Simulation summary

r2SCAN+rVV10 predicts that Sr2TeSe [P4/mmm] has a hole mass (in the ab plane) of 0.64 m_e and a hole mass (along c) of 0.85 m_e.

DFT-r2SCAN gives CaBi2ScO6 [R3, no. 146] a hole mass (in the ab plane) of 4.2 m_e and a hole mass (along c) of 6.2 m_e.

DFT-r2SCAN predicts that Ba2B10O17 [P-1, no. 2] has a hole mass (at 15° from the normal to the bc plane) of 5.5 m_e, a hole mass (at 11° from c) of 8.2 m_e and a hole mass (at 22° from [11−1]) of 12 m_e.

DFT-r2SCAN predicts that Sn5O2(PO4)2 [P-1] has a hole mass (at 12° from a) of 0.81 m_e, a hole mass (at 15° from the normal to the ac plane) of 4.3 m_e and a hole mass (at 11° from c) of 6.0 m_e.

DFT-r2SCAN gives Cs3TlMo2O8 [P-3m1, no. 164] a hole mass (in the ab plane) of 3.1 m_e and a hole mass (along c) of 25 m_e.

r2SCAN+rVV10 predicts that Se2O5 [P21/c] has a hole mass (along b) of 2.0 m_e, a hole mass (at 14° from c) of 2.7 m_e and a hole mass (at 14° from the normal to the bc plane) of 4.5 m_e.

DFT-r2SCAN predicts that Sm3CuSnS7 [P63] has a hole mass (in the ab plane) of 1.0 m_e and a hole mass (along c) of 2.9 m_e.

r2SCAN+rVV10 predicts that C3H8BrNPd [P21/c, no. 14] has a hole mass (along c) of 9.6 m_e, a hole mass (normal to the bc plane) of 24 m_e and a hole mass (along b) of 31 m_e.